Simulation summary

compound, symmetry, system, method, "defect's donor level by DD-RSH-CAM, below the conduction-band bottom [eV]", "defect's deepest level by DD-RSH-CAM, from the nearer band edge [eV]"
cubic In₇AlAs₈, F-43m, interstitial As, the study of a defect in DD-RSH-CAM (with r²SCAN+rVV10's lattice and size correction), 0.37, 0.37